Computed values

Within r2SCAN, BiRhS (space group P213) is found to have a net moment per formula unit of 0.00 μB.
Within r2SCAN+rVV10, Ba2YPaO6 (space group Fm-3m) is found to have a magnetic moment per formula unit of 0.00 μB.
Within r2SCAN, Zr3Ir (space group I-42m) is found to have a magnetic moment of 0.25 μB per formula unit.
ZrMo3Fe3Ge6 (space group Cmm2) was studied in AM05 (remark: not the ground state), where its net magnetic moment equals 6.97 μB/formula unit.
Ba2Ni2Ga3Al (space group Cm) was studied in r2SCAN, where its net moment per formula unit equals 0.00 μB.
Within HSE06, Ba4CuNiF12 (space group C2/m) (remark: another spin order may be lower) is found to have a net magnetic moment of 3.00 μB/formula unit.
YSn (space group Cmcm) was studied in r2SCAN, where its total spin moment equals 0.00 μB/formula unit.
Within r2SCAN, Er2Co3Si5 (space group C2/c) (remark: 4f moments left out; the magnetic order is undecided) is found to have a net moment per formula unit of 0.66 μB.
Within r2SCAN, HfNi4P2 (space group P42/mnm) is found to have a total magnetic moment of 0.00 μB/formula unit.
Gd3Mn3Cl (space group P-6m2) was studied in PBE, where its total magnetization equals 22.29 μB per formula unit.
Within r2SCAN+U+rVV10, CsCu3O4 (space group P4/mmm) is found to have a magnetic moment of 0.00 μB per formula unit.
Within PBE, Zr2Nb3GaSn3 (space group P6_3/mcm) is found to have a magnetic moment per formula unit of 0.00 μB.
Co5Sc2O12 (space group P-1) was studied in PBE, where its total spin moment per formula unit equals 0.00 μB.
Within r2SCAN, Y3ScIn (space group Cmcm) is found to have a total spin moment of 0.00 μB per formula unit.
Within PBEsol, CrRu2ZnGa (space group Pmmn) (remark: another spin order may be lower) is found to have a net magnetic moment of 1.10 μB/formula unit.
Pu2Zn3Ga (space group R-3m) was studied in HSE06 (remark: another spin order may be lower), where its total magnetic moment equals 11.03 μB/formula unit.